Computed values

With GLLB-SC, we obtain for PbZn3SSe3 (Pmm2) (uniaxially strained by +1.5% along [010], zero transverse strain) a hole mass (harmonic mean over directions) of 0.764 m_e. Calculations on MgH2 (Pnma) with HSE06 hybrid DFT yield a calculated least direct gap of 4.35 eV and a calculated band gap with spin-orbit coupling of 2.78 eV. With r2SCAN meta-GGA, we obtain for Bi14WO24 (P1) an electron effective mass of 1.20 m_e. Calculations on YMg4Rh5 (P4/mmm) with r2SCAN meta-GGA yield a colour CIELAB (L*) of 79, a colour CIELAB (a*) of 0.00, a colour CIELAB (b*) of 7 and a colour CIELAB (C*) of 7.